Calculated properties

Q: What does DFT (LDA) give for orthorhombic Zr4CN3 in Pmmm, No. 47?
A: The density of states within about 0.2 eV of the Fermi level is 0.308 states/eV per atom.